DFT results

With DFT-r2SCAN, we obtain for Li3PSe4 (#31) a total magnetic moment of 0.00 μB per formula unit.
With DFT-r2SCAN, we obtain for SnIrTiLi (#216) a total magnetic moment of 0.00 μB per formula unit.